SrCa2PdO5 (Immm) was studied in r²SCAN, where its C44 equals 74.6 GPa, its C55 equals 71.2 GPa and its C66 equals 20.7 GPa.

β-Cu2As2O7 was studied in r²SCAN, where its electron occupation of the 3d subshell per copper atom equals 9.2, its occupied Cu 3d band center relative to the valence band maximum equals -1.78 eV, its electron occupation of the 4s subshell per arsenic atom equals 0.5, its occupied As 4s band center relative to the valence band maximum equals -9.72 eV, its electron occupation of the 4p subshell per arsenic atom equals 1.2 and its occupied As 4p band center relative to the valence band maximum equals -5.80 eV.